DFT results

At the r2SCAN level, NaCl-type strontium oxide shows a volume of the unit cell of 138.2 Å³ and a number of formula units Z of 4.
According to r2SCAN+D3(BJ), AuGaSe2 (space group I-42d) has a cell volume of 389.2 Å³ and a number of formula units Z of 4.